2H-MoSe2 (space group P6_3/mmc), Se on the Mo site by r2SCAN+rVV10 with HSE06 band edges (remark: further charges may be stable) -> ZPL position for hole capture by a center of charge -1 0.75 eV, relaxation energy E_rel (hole capture, initial charge -1) 0.03 eV, emission maximum assuming radiative hole capture by a center of charge -1 0.72 eV, free-to-bound emission linewidth at room temperature (hole capture in charge state -1) 0.09 eV
Ba10N5AtBr4 (space group R-3m) by r2SCAN+rVV10 -> average Bader volume per Ba atom 27.8 Å^3, average Bader volume per N atom 21.9 Å^3, average Bader volume per At atom 48.0 Å^3, average Bader volume per Br atom 38.4 Å^3
LuMn2Sb2 (space group P-3m1) by vdW-DF2 -> E_form -0.12 eV/atom
K4ZnBi2 (space group C222_1) by HSE06 -> calculated direct band gap 0.98 eV, bandgap calculated with spin–orbit coupling (SOC) 0.56 eV, calculated smallest direct gap including spin–orbit coupling (SOC) 0.56 eV
CaYHf2N4 (space group Imma) by r2SCAN -> smallest principal plasma frequency ħω_p 4.69 eV, second-largest principal plasma energy ħω_p as a fraction of the largest 0.99, solar absorptance of a flat surface 50 %, luminous transmittance in daylight (10 nm film) 94 %, negative of the ratio of the real to the imaginary part of the permittivity at 633 nm 0.00, spectral reflectance at 633 nm 2 %
K2ReH9 (space group P-62m) by revTPSS -> E_form -0.20 eV/atom
R-3m AgScO2(0001) on R-3m NaErS2(10-14) by r2SCAN+rVV10 with HSE06 band edges (remark: 4f levels left out) -> VBO (AgScO2 relative to NaErS2) 0.79 eV, CBO (AgScO2 relative to NaErS2) 1.18 eV
Sr3Zn2As4 (space group C2/m) by r2SCAN+rVV10 (remark: metallic, and in good metals electrons carry most of the heat) -> Pugh ratio (K/G) 1.58, P-wave velocity V_P 4.36 km s⁻¹, transverse acoustic velocity 2.55 km s⁻¹, mean acoustic wave velocity 2.83 km s⁻¹, Debye characteristic temperature 290 K, minimal lattice thermal conductivity (k_min) 0.62 W m-1 K-1
V2Fe (space group I4/mmm) by r2SCAN (remark: The state that began with all its spins parallel has reversed spins on V, and lies 12 meV per spin above this order in r2SCAN, which is far less than spins in those directions do in the model. So its spins don't follow the model, and none of these values can be relied on) -> average spin moment m_s per V site including the moments it induces 1.37 Bohr magnetons, average spin moment m_s per Fe site including the moments it induces 2.02 Bohr magnetons
rutile SnO2, Pd at the Sn position by r2SCAN with HSE06 band edges (remark: further charges may be stable) -> charge-state transition level (1+/0) referenced to the VBM 0.74 eV, charge-state transition level (1+/0) under the CBM 2.10 eV
Sc2YGaN4 (space group C2/m) by HSE06 -> calculated electronic band gap 1.63 eV
Cd2OS (space group I-42d), (1 1 0) surface, 5.8 Å film by PBEsol -> CBM depth below vacuum 4.46 eV
FeCoSn2 (space group P2/m) by r2SCAN -> modulus of rigidity 58 GPa, tensile modulus 147 GPa
Sr2Ga2Ge3 (space group Cmcm) by r2SCAN -> volume-specific absorption cross-section σ_abs/V of a small sphere in H₂O (400–700 nm) 15 μm²/μm³, volume-specific absorption cross-section σ_abs/V of a small sphere in H₂O (700–1350 nm) 5.4 μm²/μm³
Au10Zn2Bi (space group P-1) by HSE06 -> near-Fermi-level density of states (DOS, window half-width ≈ 0.4 eV) 0.283 states/eV per atom
SrNiSn3 (space group I4mm) by PBEsol + spin-orbit coupling -> Drude plasma frequency in the a direction 4.3 eV, ω_p (E ∥ c) 3.7 eV
VOF3 (space group Cm) by r2SCAN+rVV10 shifted to the HSE06 gap -> long-wavelength refractive index 1.85, ε_inf 3.43, refractive index at 589 nm 1.89, long-wavelength refractive-index anisotropy 0.183, 589 nm birefringence 0.194, constringence 28
La3CuSnSe7 (space group P6_3) by r2SCAN+rVV10 shifted to the HSE06 gap -> calculated offset of the absorption onset above the band gap 0.33 eV, direct-transition absorption onset at α = 10 × 10⁴ cm⁻¹ 2.87 eV, direct contribution to the absorption coefficient at 589 nm 0.00 per μm, photovoltaic efficiency limit of a 0.5 μm film from direct optical transitions 11.1 %
Li2TeBr6 (space group P-31m) by HSE06+D3 -> highest Gamma-point phonon wavenumber of the calculated cell 269.0 cm⁻¹
Y2HfIr3 (space group P4/mmm) by HSE06 -> near-Fermi-level density of states (DOS, window half-width ≈ 0.2 eV) 0.276 states/eV per atom
Ba2ZnAs2 (space group Cmc2_1), at 600 K by r2SCAN+rVV10 -> phonon thermal conductivity in the a direction inside one 100 nm grain 1.2 W m-1 K-1, lattice contribution to the thermal conductivity along b within one grain of size 100 nm 0.43 W m-1 K-1, c-axis lattice thermal conductivity of a single 100 nm grain 0.52 W m-1 K-1
Pb2O3 (space group P2_1/c), at 8 GPa by r2SCAN -> wavenumber of the lowest-lying optical phonon at the Brillouin zone centre (negative if imaginary) 46.77 cm⁻¹, direction-averaged optical dielectric constant 6.746, mean long-wavelength refractive index 2.597
ScInZn2Rh2O8 (space group C2/m) by HSEsol -> bulk modulus B 190 GPa
Ga3AlN4 (space group Cm), Ga vacancy, site 2a at 0.25 0 0.58, in the growth that favours it most by r2SCAN with HSE06 band edges -> defect formation energy at mid-gap 6.84 eV
ScRh3C (space group Pm-3m), mobile electrons by r2SCAN + spin-orbit coupling (remark: The undoped crystal's own electrons and holes change the coefficient by 10 μV/K or more up to 10²¹ per cm³ at 300 K, up to 10²¹ at 600 K and up to 10²¹ at 900 K, and the second set's often at heavier doping and lower temperature too. Those values, of which some even have their sign reversed, hang on the overlap, and on giving electrons and holes the same relaxation time. r2SCAN can close a real gap. HSE06 gives these bands no gap) -> absolute Seebeck coefficient S(T = 300 K) at doping level N = 1e+18 cm⁻³ 2 uV/K, absolute Seebeck coefficient S(T = 300 K) at doping level N = 1e+19 cm⁻³ -1 uV/K, absolute Seebeck coefficient S(T = 300 K) at doping level N = 1e+20 cm⁻³ -19 uV/K, absolute Seebeck coefficient S(T = 300 K) at doping level N = 1e+21 cm⁻³ -34 uV/K
Fm-3m Cu(111) on F-43m BAs(111)B by r2SCAN+rVV10 (remark: this method failed a lab check: work of separation) -> ideal work of separation (W_sep) 2.04 J/m^2
CsNbO3 (space group R3m) by vdW-DF2 -> hole effective mass m_h* harmonically averaged over directions 2.536 m0
ordered Co3Si0.5Ge0.5 (space group Fm-3m) by BLYP (remark: doubtful: it includes the strain energy of another functional's geometry) -> formation energy referenced to the Pm-3m phases of Co3Ge and Co3Si 8.398 meV per atom
DyCuCd (space group P-62m) by r2SCAN -> ħω_max 24 meV
Bi2Sb3As3O12 (space group P-1) by r2SCAN -> mean atomic volume 16.9 Å³ per atom
TaNbPt3S2Se8 (space group Cm) by r2SCAN+D3(BJ) -> theoretical density 8.091 g/cm³, average distance from each atom to its closest neighbor 2.484 Å, unit-cell edge length a 22.22 Å, length of lattice vector b 3.589 Å, c lattice constant 8.344 Å, β (conventional cell) 106.4 deg
Mn12RuSn3 (space group Im-3m) by r2SCAN -> modulus of rigidity 61 GPa, tensile modulus 148 GPa